First-principles data

When VPt₂ on a 6H-SiC(0001) substrate is calculated with r²SCAN, the interface energy is 1.12 J/m².

We ran r²SCAN on Ga on a GaAs(110) substrate and found that its interface energy is 0.67 J/m².

We ran r²SCAN on PdSb on a GaAs(001) substrate and found that its interface energy is 0.74 J/m².

When PdSb on an AlN(0001̄) substrate is calculated with r²SCAN, the interface energy is 2.06 J/m².